First-principles data

- AlNbZrC (P$\bar{6}$m2, hexagonal): r²SCAN volume of the unit cell 126.4 Å³, number of formula units Z 2
- L12-ordered Pt$_{3}$Cr: BLYP volume of the unit cell (Z = 1) 63.48 Å³